Task: estimate the r2SCAN+rVV10 result for Y3CBr5 (P-1).
Answer: electron mass 10° off the a-axis 0.80 m₀, effective electron mass along a direction 8° from [010] 3.2 m₀ and electron effective mass along a direction 6° from the reciprocal axis c* 10 m₀

Q: What does r²SCAN give for Ag2Cr3TaS8 (Pmna)?
A: The electron effective mass along the b axis is 0.47 m₀, the me* along a is 0.64 m₀ and the electron effective mass along the c axis is 1.9 m₀.

Task: estimate the r2SCAN+rVV10 result for KPb2NpCl8 (P2/m).
Answer: electron effective mass along the b axis 5.0 m₀, electron mass 23° off the [101] direction 13 m₀ and electron mass 19° off the [10−1] direction 20 m₀

Q: What does r2SCAN+U give for CrSO4·3H2O (Cc)?
A: The electron effective mass along a direction 2° from [001] is 5.3 m₀.

Q: What does r²SCAN give for CuZn4(TeO3)4Cl2 (P-1)?
A: The electron mass 3° off the a-axis is 13 m₀.

Task: estimate the r2SCAN+rVV10 result for C11H9CuN2O6P (P-1).
Answer: electron mass 16° off the [111] direction 47 m₀

Q: What does r2SCAN+rVV10 give for InCrS3 (Cmc21)?
A: The me* along a is 5.7 m₀, the electron effective mass along the b axis is 16 m₀ and the electron effective mass along the c axis is 20 m₀.

Task: estimate the r2SCAN+rVV10 result for ordered Mg0.5Cd0.5InCl3 (P4mm).
Answer: in-plane (ab) electron effective mass 0.40 m₀ and electron effective mass along the c axis 0.35 m₀

Q: What does r2SCAN+rVV10 give for C14H15NO2S2 (P21)?
A: The electron effective mass along the b axis is 12 m₀, the mn* at 6° to the bc-plane normal is 16 m₀ and the electron effective mass along a direction 6° from [001] is 49 m₀.

Task: estimate the r2SCAN+rVV10 result for ordered RhTeBr0.5Cl0.5 (Cm).
Answer: electron effective mass perpendicular to the ab plane 0.40 m₀, electron effective mass along the b axis 0.41 m₀ and me* along a 0.82 m₀

Task: estimate the r²SCAN result for BiCuO2 (R-3m).
Answer: in-plane (ab) electron effective mass 0.42 m₀ and electron effective mass along the c axis 0.45 m₀

Task: estimate the r2SCAN+rVV10 result for C24H36N10Ni (P-1).
Answer: electron mass 6° off the [10−1] direction 3.8 m₀, electron mass 30° off the a-axis 12 m₀ and effective electron mass along a direction 2° from [010] 20 m₀

Task: estimate the r2SCAN+U result for RbCe2Cl6 (C2/c).
Answer: electron effective mass along the c axis 12 m₀

Task: estimate the r2SCAN+U result for Mn5Ti3O16 (Cm).
Answer: electron mass 2° off the a-axis 1.7 m₀, electron effective mass along the b axis 2.8 m₀ and electron effective mass along a direction 2° from the reciprocal axis c* 16 m₀

Q: What does r2SCAN+rVV10 give for C8H8Br2N4O2Re (C2/c)?
A: The electron effective mass perpendicular to the ab plane is 4.4 m₀ and the me* along a is 35 m₀.

Q: What does r2SCAN+rVV10 give for Ba6BiP3 (P21/m)?
A: The electron effective mass along the b axis is 0.42 m₀, the electron mass 6° off the [101] direction is 0.84 m₀ and the electron mass 4° off the [10−1] direction is 1.4 m₀.